| Formula | Symmetry | Method | Remark | Result |
|---|---|---|---|---|
| HfZr₃O₈ | Pmm2 | PET-OMat-S (machine-learned potential) | - | conventional cell volume 137.7 Å³; number of formula units Z 1; volume per atom 11.48 Å³ |
| LiTiO₂ | P4̄m2 | r2SCAN | - | conventional cell volume (32 atoms) 287.7 Å³ |
| bismuth triselenide | P3̄m1 | r²SCAN+D3(BJ) | - | conventional cell volume 147.6 Å³; number of atoms in the cell 5 |
| RbMn4O8 | P2/m | r2SCAN | - | conventional cell volume 283.4 Å³; number of formula units Z 2 |
| Sb5Al3P4As4 | P1 | r2SCAN | doubtful: it relaxed to a cell whose proportions differ from the given one's by over 8% | conventional cell volume 423.1 Å³; number of atoms in the cell 16 |
| CdCS₃ | R3̄c | SevenNet-0+D3(BJ) (machine-learned potential) | - | conventional cell volume (hexagonal axes, 30 atoms) 593.0 Å³ |
| MgMn3STe3 | C2 | LDA | - | conventional cell volume (Z = 2) 393.6 Å³; volume per atom 24.60 Å³ |
| ordered Cd₀.₂₅Zn₀.₇₅Se₀.₁₂₅S₀.₆₂₅Te₀.₂₅ | Cm | PBEsol | - | conventional cell volume (32 atoms) 736.9 Å³ |
| Y₃Se₂SF₃ | R32 | LDA | - | conventional cell volume (hexagonal axes, Z = 3) 451.8 Å³ |
| ordered Mg₀.₂₅Cd₀.₂₅Hg₀.₅Se | P4mm | PBEsol | - | conventional cell volume 179.2 Å³; number of atoms in the cell 8 |
| HfTaS₂Te₂ | P3m1 | r²SCAN+rVV10 | - | conventional cell volume (Z = 1) 148.3 Å³ |
| B₂Al₂P₃As | Amm2 | PET-OMAD-S+D3(BJ) (machine-learned potential) | - | conventional cell volume 253.1 Å³; number of formula units Z 2 |
| PtZn2Sn | P63/mmc | r2SCAN | - | conventional cell volume (Z = 2) 141.7 Å³ |
| lithium aluminum telluride | Pnma | r²SCAN+rVV10 | - | conventional cell volume (Z = 8) 970.9 Å³ |
| ZnCdO2 | P4/mmm | PBE+D4 | - | conventional cell volume 47.46 Å³; number of formula units Z 1 |
| RbCuC₂ | P4₂/mmc | rSCAN | - | conventional cell volume (8 atoms) 199.6 Å³ |